Simulation summary

We ran r2SCAN+rVV10 on SSc3Se2 (#71) and found that its magnetic moment is 0.00 μB/formula unit.

We ran LDA+U on ClOV (#59) (remark: other calculations of this phase find no net moment) and found that its magnetic moment is 2.00 μB/formula unit.

When lead aluminum iodide (Pb2Al3I13) (#155) is calculated with DFT-PBE, the magnetic moment is 0.00 μB/formula unit.

We ran r2SCAN+U on thallium nickel palladium fluoride (Tl2NiPdF6) (#225) and found that its magnetic moment is 0.00 μB/formula unit.

When F4KLiO2Sr2 (#36) is calculated with r2SCAN+rVV10, the magnetic moment is 0.00 μB/formula unit.

We ran DFT-HSE06 on Ca2MnO6Te (#225) (remark: not the ground state) and found that its magnetic moment is 5.0 μB/formula unit.

When WMoNi14 (P4/mmm) is calculated with DFT-r2SCAN, the magnetic moment is 3.19 μB/formula unit.

When lanthanum molybdenum oxide (La3MoO6) (#148) is calculated with r2SCAN+U (remark: the magnetic order is undecided), the magnetic moment is 0.00 μB/formula unit.

We ran DFT-r2SCAN on hafnium niobium silicide (HfNbSi2) (#51) and found that its magnetic moment is 0.00 μB/formula unit.

When intermetallic Ni7Ir3 (#12) is calculated with DFT-r2SCAN, the magnetic moment is 8.06 μB/formula unit.

When intermetallic YbLuAu2 (#225) is calculated with DFT-PBE, the magnetic moment is 0.00 μB/formula unit.

When HgPt17S36 (P-3m1) is calculated with HSE06+D3 (remark: the magnetic order is undecided), the magnetic moment is 1.67 μB/formula unit.